## YbAuSi (P63/mmc, hexagonal)
DFT-r2SCAN results
maximum magnetic moment on an individual atom: 0.32 Bohr magnetons
magnetization: 0.09 T
Fermi-level spin polarization magnitude: 75 %
energy of the lowest non-ferromagnetic order relative to the ferromagnetic state: 1.7 meV per magnetic atom